| compound | space group | functional | result |
|---|---|---|---|
| Nb$_{5}$WSi$_{4}$ (niobium tungsten silicide) | #123 | DFT (PBEsol) | cell volume V (10 atoms) 155.4 Å³ |
| double perovskite Ba2ScNbO6 | Fm-3m | MACE-MPA-0 (machine-learned potential) | volume of the conventional unit cell (40 atoms) 577.4 Å³ |
| VCo5Pt2 | Pmmn | DFT (r2SCAN) | cell volume 195.5 Å³; number of formula units Z 2; volume per atom 12.22 Å³ |
| Hf$_{6}$V$_{2}$Ge (hafnium vanadium germanide) | #38 | DFT (r2SCAN) | unit cell volume 1070 Å³; number of atoms in the cell 54 |
| Sn$_{2}$P$_{2}$Te$_{5}$ | #164 | r2SCAN+rVV10 | unit cell volume 254.3 Å³; number of formula units Z 1 |
| Ru-Cu-Al compound RuCu$_{2}$Al | #225 | DFT (PBEsol) | unit cell volume (Z = 4) 200.7 Å³ |
| Sc-Mo compound ScMo$_{5}$ | #65 | DFT (PBEsol) | unit cell volume 189.7 Å³; number of atoms in the cell 12; volume per atom 15.81 Å³ |
| BaCu$_{2}$O$_{4}$ (barium copper oxide) | #128 | HSE06+D3 | unit-cell volume (Z = 2) 212.7 Å³ |
| Li2Ge3ON4 | P21 | r2SCAN+rVV10 | unit-cell volume 216.8 Å³; number of formula units Z 2; volume per atom 10.84 Å³ |
| NbIrP (niobium iridium phosphide) | #62 | DFT (r2SCAN) | unit-cell volume (12 atoms) 173.0 Å³ |
| Tm4FeVO10 | P1 | r2SCAN+U | cell volume 771.8 Å³; number of formula units Z 4; volume per atom 12.06 Å³ |
| In$_{5}$As$_{4}$Sb | #119 | HISS+SOC | volume of the unit cell (20 atoms) 581.5 Å³ |